Simulation summary

We ran r²SCAN+rVV10 on CaAg2S2 (P41212) and found that its formation energy is -1.0 eV per atom.
We ran HSE06 + SOC on TiMgN2 (R-3m) and found that its intrinsic thermopower at 600 K is -91 uV/K and its intrinsic thermopower at 900 K is -87 uV/K.